Calculated properties

r2SCAN+rVV10 gives Y2Sc2BiSb in I4mm a permittivity at 633 nm (ε1) of 4.3 and a permittivity at 633 nm (ε2) of 8.0.
DFT (PBEsol) gives HfAu4Ga(1 0 0) in Cmmm (9.8 Å thick film) a surface energy of 1.13 J/m2.
r2SCAN meta-GGA gives MgCr2B6 in Immm a formation energy of -0.24 eV/atom.
HSE06 hybrid DFT predicts that the (110) surface of BaInNbO5 in C2/c (ending in O over Ba, from the bulk band edges) has a surface ionization energy of 6.25 eV.
r2SCAN meta-GGA predicts that BaSrAgAu in Amm2 has an interband ε2 (0.5 eV) of 37, an interband ε2 (0.75 eV) of 35, an interband ε2 (1 eV) of 22, an interband ε2 (1.25 eV) of 18, an interband ε2 (1.5 eV) of 14 and an interband ε2 (2 eV) of 7.6.
HSE06 hybrid DFT predicts that a missing Cu atom (v_Cu) in Tb3CuSiSe7 in P6_3 (remark: further charges may be stable; 4f levels left out) has a transition level above valence band (+1/0) of 0.07 eV, a transition level below conduction band (+1/0) of 2.29 eV, a transition level above valence band (0/-1) of 0.21 eV and a transition level below conduction band (0/-1) of 2.15 eV.
DFT (PBEsol) gives N-site O (O_N) (next to 2 Mg, 3 Nb and 1 Sc) in MgScNb2N4 in P2/m (1/16 substitution) (remark: doubtful: the cells may differ in a second way, such as a distortion that only some of them made, so their differences needn't come from the stated change) a density of states within about 0.4 eV of the Fermi level of 0.241 states/eV per atom.
r2SCAN meta-GGA gives Li3TbBi2 in P-3m1 an electrons per atom (filled shells, Tb 5d) of 2.0, an electrons per atom (filled shells, Bi 6s) of 1.7, a band centre from the Fermi level (filled shells, Bi 6s) of -11.19 eV, an electrons per atom (filled shells, Bi 6p) of 4.4 and a band centre from the Fermi level (filled shells, Bi 6p) of -2.67 eV.